{"formula": "β-BiFeO₃", "sg": "#62", "xc": "r²SCAN+U", "conventional cell volume [Å³]": 240.4, "number of atoms in the cell": 20}
{"formula": "SnPt₃S₈", "sg": "#12", "xc": "r²SCAN+rVV10", "unit cell volume (24 atoms) [Å³]": 478.7}
{"formula": "body-centered cubic Mo", "xc": "EAM (force field)", "volume of the conventional unit cell [Å³]": 31.26, "number of atoms in the cell": 2, "volume per atom [Å³]": 15.63}
{"formula": "InBi", "sg": "P4/nmm", "xc": "DFT-PBEsol", "unit cell volume (Z = 2) [Å³]": 117.2}
{"formula": "RuSi₂", "sg": "#225", "xc": "DFT-r2SCAN", "volume of the unit cell (12 atoms) [Å³]": 179.0}
{"formula": "YSc₂InN₄", "sg": "#25", "xc": "DFT-PBEsol", "volume of the unit cell (Z = 1) [Å³]": 98.43, "volume per atom [Å³]": 12.30}
{"formula": "Hf3TiS4Se4", "sg": "Pm", "xc": "r²SCAN+D3(BJ)", "unit cell volume [Å³]": 277.2, "number of formula units Z": 1}
{"formula": "PtZn₂Ge", "sg": "#194", "xc": "DFT-r2SCAN", "cell volume V (Z = 2) [Å³]": 127.3}
{"formula": "cubic LaAlO3", "sg": "Pm-3m", "xc": "CHGNet 0.3.0 (machine-learned potential)", "unit cell volume (5 atoms) [Å³]": 55.39, "volume per atom [Å³]": 11.08}
{"formula": "ScMn₂Si₂", "sg": "#139", "xc": "mBEEF", "remark": "doubtful", "volume of the unit cell [Å³]": 146.2, "number of formula units Z": 2}
{"formula": "CrMn₂O₆", "sg": "#64", "xc": "MACE-MPA-0+D3(BJ) (machine-learned potential)", "volume of the unit cell [Å³]": 431.1, "number of formula units Z": 4, "volume per atom [Å³]": 11.98}
{"formula": "FeRhCoSi", "sg": "F-43m", "xc": "DFT-HSE06", "unit cell volume (Z = 4) [Å³]": 197.8}
{"formula": "Ga15HfSn7IrO40", "sg": "P1", "xc": "r²SCANh", "unit cell volume (Z = 1) [Å³]": 766.7}
{"formula": "BaSrZrTaO₆", "sg": "#216", "xc": "SG4", "unit cell volume [Å³]": 552.6, "number of atoms in the cell": 40}
{"formula": "rock-salt InSe", "sg": "Fm-3m", "xc": "DFT-r2SCAN", "cell volume [Å³]": 201.4, "number of atoms in the cell": 8}
{"formula": "SrZn₅", "sg": "#191", "xc": "DFT-HSE06", "unit cell volume (6 atoms) [Å³]": 121.7}
{"formula": "SrGeO₃", "sg": "#63", "xc": "DFT-HSE06", "cell volume [Å³]": 314.8, "number of atoms in the cell": 20}
{"formula": "SrPd₅", "sg": "#191", "xc": "r²SCAN+rVV10", "unit cell volume (6 atoms) [Å³]": 110.3, "volume per atom [Å³]": 18.39}
{"formula": "Ca₄SiO₂", "sg": "#62", "xc": "DFT-r2SCAN", "unit-cell volume (28 atoms) [Å³]": 558.6}
{"formula": "BaO₂", "sg": "#71", "xc": "mBEEF", "unit cell volume (6 atoms) [Å³]": 112.4, "volume per atom [Å³]": 18.73}
{"formula": "B₂NP", "sg": "#187", "xc": "DFT (LDA)", "cell volume V [Å³]": 47.24, "number of atoms in the cell": 4}
{"formula": "Fr₂PoO₃", "sg": "#2", "xc": "DFT-r2SCAN", "unit cell volume [Å³]": 317.5, "number of formula units Z": 2, "volume per atom [Å³]": 26.46}
{"formula": "ThUCd₆", "sg": "#187", "xc": "DFT-PBE", "volume of the unit cell [Å³]": 199.9, "number of atoms in the cell": 8, "volume per atom [Å³]": 24.99}
{"formula": "BaAg2Te2", "sg": "I4/mmm", "xc": "DFT-r2SCAN", "cell volume [Å³]": 294.6, "number of formula units Z": 2, "volume per atom [Å³]": 29.46}
{"formula": "Cs2Ni3Te4", "sg": "Fmmm", "xc": "DFT-r2SCAN", "volume of the conventional unit cell (36 atoms) [Å³]": 1154, "volume per atom [Å³]": 32.06}
{"formula": "LaLuSeS₂", "sg": "#36", "xc": "r²SCAN+rVV10", "volume of the unit cell [Å³]": 486.2, "number of atoms in the cell": 20, "volume per atom [Å³]": 24.31}
{"formula": "Ba₃FeWN₅", "sg": "#62", "xc": "DFT-r2SCAN", "unit cell volume [Å³]": 736.8, "number of atoms in the cell": 40, "volume per atom [Å³]": 18.42}
{"formula": "Ge₃Si₇", "sg": "#8", "xc": "DFT (LDA)", "volume of the unit cell [Å³]": 406.9, "number of formula units Z": 2}
{"formula": "KLaZr₂O₆", "sg": "#25", "xc": "DFT-r2SCAN", "remark": "doubtful", "cell volume (10 atoms) [Å³]": 142.1, "volume per atom [Å³]": 14.21}
{"formula": "Cs2NaBiF6", "sg": "P4/mmm", "xc": "PET-MAD-S 1.6 (machine-learned potential)", "unit-cell volume (Z = 1) [Å³]": 197.2}
{"formula": "SnSi2O6", "sg": "C2", "xc": "DFT-PBE", "unit cell volume (Z = 2) [Å³]": 267.9}
{"formula": "NaSc(SeO₃)₂", "sg": "#62", "xc": "PBE+D3", "unit cell volume (Z = 4) [Å³]": 574.8}